{"compound": "kesterite CZTS", "system": "Sn-site Sb (Sb_Sn), at the defect's most favorable μ limit", "method": "r2SCAN with HSE06 band edges", "formation energy with Fermi level in mid gap [eV]": 0.96}
{"compound": "ZnAlPSe", "space_group": "R3m, rhombohedral", "system": "H interstitial (Hᵢ), at the defect's most favorable μ limit", "method": "r2SCAN with HSE06 band edges", "formation energy with Fermi level in mid gap [eV]": 2.29}
{"compound": "Cd3SeS2", "space_group": "Fdd2", "system": "Se on S's site, site 8a at 0 0 0.13, in the growth that favours it most", "method": "r2SCAN+rVV10 with HSE06 band edges", "formation energy with Fermi level in mid gap [eV]": 0.03}
{"compound": "Sr₃In₂P₄", "space_group": "Pnnm, orthorhombic", "system": "In-site vanadium, at the defect's most favorable μ limit", "method": "r2SCAN+rVV10 with HSE06 band edges", "formation energy with Fermi level in mid gap [eV]": 1.06}
{"compound": "double perovskite Ba2InNbO6", "system": "Tb on In's site, in the growth that favours it most", "method": "r2SCAN with HSE06 band edges", "remark": "further charges may be stable", "formation energy with Fermi level in mid gap [eV]": 0.25}
{"compound": "2H-MoTe2", "space_group": "P63/mmc", "system": "Mo on Te's site, in the growth that favours it most", "method": "r2SCAN+rVV10 with HSE06 band edges", "formation energy with Fermi level in mid gap [eV]": 4.08}
{"compound": "BeSiAsP", "space_group": "Cc, monoclinic", "system": "P-site vacancy (V_P), at the defect's most favorable μ limit", "method": "r2SCAN with HSE06 band edges", "formation energy with Fermi level in mid gap [eV]": 2.71}
{"compound": "Cu2CdGeTe2Se2", "space_group": "C2", "system": "V on Cu's site, in the growth that favours it most", "method": "r2SCAN+rVV10 with HSE06 band edges", "remark": "further charges may be stable", "formation energy with Fermi level in mid gap [eV]": 1.81}
{"compound": "BaPr₂Sc₂O₇", "space_group": "P4₂/mnm, tetragonal", "system": "O-site vacancy (V_O), Wyckoff position 8j (0.31, 0.31, 0.29), chemical potential limit giving the lowest defect formation energy", "method": "r2SCAN with HSE06 band edges", "remark": "further charges may be stable", "formation energy with Fermi level in mid gap [eV]": -1.36}
{"compound": "BaCuScS₃", "space_group": "Cmcm, orthorhombic", "system": "Cu-site Mg (Mg_Cu), at the defect's most favorable μ limit", "method": "r2SCAN with HSE06 band edges", "formation energy with Fermi level in mid gap [eV]": 0.36}
{"compound": "4H-silicon carbide", "system": "Mn interstitial (Mnᵢ), at the defect's most favorable μ limit", "method": "r2SCAN with HSE06 band edges", "remark": "further charges may be stable", "formation energy with Fermi level in mid gap [eV]": 5.30}